{"compound": "Cu3AsSe3S", "space_group": "R3m, No. 160", "method": "HSE12", "unit cell volume (hexagonal axes) [Å³]": 497.3, "number of atoms in the cell": 24}
{"compound": "alpha-tungsten trioxide", "space_group": "P4/ncc, No. 130", "method": "HISS", "unit cell volume (Z = 4) [Å³]": 216.1}
{"compound": "full-Heusler Ga2IrLi", "method": "DFT-PBEsol", "unit cell volume [Å³]": 219.6, "number of atoms in the cell": 16}
{"compound": "Sc3GaN4", "space_group": "Pm, No. 6", "method": "PET-OMat-S (machine-learned potential)", "unit cell volume [Å³]": 104.9, "number of formula units Z": 1, "volume per atom [Å³]": 13.12}
{"compound": "CoBa2SbO6", "space_group": "Fm-3m, No. 225", "method": "DFT-r2SCAN", "remark": "not the ground state", "unit cell volume [Å³]": 529.4, "number of atoms in the cell": 40}
{"compound": "Rh5K3Te10", "space_group": "C2/m, No. 12", "method": "DFT-r2SCAN", "unit cell volume (36 atoms) [Å³]": 1106}
{"compound": "tetragonal diplatinum silicide", "method": "DFT-PBEsol", "unit cell volume (Z = 2) [Å³]": 91.80}
{"compound": "Zn3MgTe4", "space_group": "P3m1, No. 156", "method": "SevenNet-l3i5+D3(BJ) (machine-learned potential)", "unit cell volume [Å³]": 236.5, "number of atoms in the cell": 8}
{"compound": "InRu4Ti", "space_group": "F-43m, No. 216", "method": "DFT-HSE06", "unit cell volume (Z = 4) [Å³]": 368.1}
{"compound": "AuCuAgI2Br2", "space_group": "Aem2, No. 39", "method": "DFT-PBEsol", "unit cell volume [Å³]": 826.1, "number of formula units Z": 4}
{"compound": "Zn3Se3·8H2O", "space_group": "P21", "method": "r2SCAN+rVV10", "unit cell volume [Å³]": 634.2, "number of atoms in the cell": 60}
{"compound": "NiPd", "space_group": "R-3m, No. 166", "method": "PET-OMat-S (machine-learned potential)", "unit cell volume (hexagonal axes, Z = 3) [Å³]": 79.53}